Calculated properties

MS1 run on Ba₂Mg₂SeS₃ (Pmm2) finished: unit-cell volume = 211.8 Å³, number of formula units Z = 1
r2SCAN run on LaCu3Al2 (Cmmm) finished: unit-cell volume = 202.2 Å³, number of atoms in the cell = 12
r2SCAN run on Sc₆CN₂ (C2/m) finished: unit-cell volume = 296.4 Å³, number of formula units Z = 2
HSE06+D3 run on AsSBr (P2₁/m) finished: unit-cell volume = 157.0 Å³, number of formula units Z = 2